{"formula": "Au2Cs4PAs", "sg": "Amm2, orthorhombic", "xc": "DFT (r2SCAN)", "cell volume (16 atoms) [Å³]": 577.6, "volume per atom [Å³]": 36.10}